formula	symmetry	method	remark	enthalpy of mixing ΔH_mix from the F-43m end members YNiBi and ScNiBi [meV per atom]
cubic Bi4Ni4ScY3	P-43m, no. 215	LDA	doubtful: it includes the strain energy of another functional's geometry	10.68